Computed values

According to r²SCAN-L, InGa2AlSbAs3 (space group Amm2) has a volume of the conventional unit cell of 413.7 Å³ and a number of formula units Z of 2. According to DFT-PBE, HfSnSe4 (space group Cmmm) has a volume of the conventional unit cell (Z = 2) of 332.7 Å³ and a volume per atom of 27.73 Å³. At the TPSS level, MoAl5 (space group P6_322) shows a volume of the conventional unit cell (12 atoms) of 182.9 Å³. According to MACE-MPA-0 (machine-learned potential), Ta3VPt8Ni4 (space group I222) has a volume of the conventional unit cell of 469.2 Å³ and a number of formula units Z of 2. According to PET-OMAD-S+D3(BJ) (machine-learned potential), PtSn2Nb2S10 (space group Cm) has a volume of the conventional unit cell (30 atoms) of 579.1 Å³. According to DFT-PBEsol, Ti5Ge (space group Cmmm) has a volume of the conventional unit cell (Z = 2) of 191.1 Å³. According to DFT (r2SCAN), Na6CdSn2 (space group C2/m) has a volume of the conventional unit cell (Z = 2) of 519.7 Å³ and a volume per atom of 28.87 Å³. According to DFT (r2SCAN), Sc7Ta2N7 (space group R3m) has a volume of the conventional unit cell (hexagonal axes) of 594.2 Å³, a number of formula units Z of 3 and a volume per atom of 12.38 Å³. At the DFT (r2SCAN) level, SrRu2Ge2 (space group P4/nmm) shows a volume of the conventional unit cell of 188.0 Å³ and a number of formula units Z of 2. At the DFT (LDA) level, Li2CaOS (space group P4/mmm) shows a volume of the conventional unit cell of 68.90 Å³ and a number of atoms in the cell of 5. According to PBEsol+D3, Mg2Hg2S3Se (space group P3m1) has a volume of the conventional unit cell of 193.3 Å³ and a number of formula units Z of 1. At the DFT (r2SCAN) level, MgCuGa (space group Imma) shows a volume of the conventional unit cell (Z = 4) of 184.3 Å³ and a volume per atom of 15.36 Å³. According to DFT-PBEsol, Hf2Ti3MoSi4 (space group Pm) has a volume of the conventional unit cell (Z = 1) of 155.5 Å³. At the PET-OMAD-S (machine-learned potential) level, C54 TiSi2 (space group Fddd) shows a volume of the conventional unit cell (24 atoms) of 330.9 Å³ and a volume per atom of 13.79 Å³. At the DFT (LDA) level, In4NAs3 (space group P3m1) shows a volume of the conventional unit cell (Z = 1) of 192.9 Å³. At the MACE-MPA-0 (machine-learned potential) level, La4InGa3O12 (space group P-1) shows a volume of the conventional unit cell of 255.4 Å³, a number of formula units Z of 1 and a volume per atom of 12.77 Å³. At the DFT (r2SCAN) level, CaTi2Pt3 (space group P4/mmm) shows a volume of the conventional unit cell (Z = 1) of 106.7 Å³. At the DFT (r2SCAN) level, AgZnAlO3 (space group P2_1) shows a volume of the conventional unit cell (Z = 4) of 296.2 Å³ and a volume per atom of 12.34 Å³. According to PET-OMAD-S (machine-learned potential), ordered Na0.5Li0.5BeSb (space group P-3m1) has a volume of the conventional unit cell of 116.4 Å³, a number of atoms in the cell of 6 and a volume per atom of 19.40 Å³. At the DFT (LDA) level, NaCl-type KI shows a volume of the conventional unit cell of 316.3 Å³ and a number of atoms in the cell of 8. According to r²SCAN+rVV10, Na2PdCl5 (space group Cmcm) has a volume of the conventional unit cell (Z = 4) of 798.7 Å³ and a volume per atom of 24.96 Å³. At the DFT (r2SCAN) level, Li2In5 (space group P4/mbm) shows a volume of the conventional unit cell of 319.8 Å³, a number of atoms in the cell of 14 and a volume per atom of 22.84 Å³. At the DFT-PBEsol level, In4PAsSb2 (space group P-4m2) shows a volume of the conventional unit cell of 244.6 Å³ and a number of formula units Z of 1. At the DFT-PBEsol level, Sr2TiNbO6 (space group Fm-3m) shows a volume of the conventional unit cell of 495.4 Å³ and a number of atoms in the cell of 40.